According to HSE06+BSE, hafnium zirconium oxide (HfZrO4) (Pmmn, No. 59) (+1.5% shear strain between [010] and [100]) has a n at 589 nm including e–h interaction of 2.305.